Calculated properties

CCr2Zn (P6_3/mmc) by DFT (r2SCAN) -> D(EF) 0.51 per eV per atom
BaAgSi (P213) by DFT (r2SCAN) -> D(EF) 0.36 per eV per atom
Ca3Ga3In2 (Cmcm) by DFT (r2SCAN) -> D(EF) 0.25 per eV per atom
NbAl12 (Im-3) by DFT (r2SCAN) -> D(EF) 0.54 per eV per atom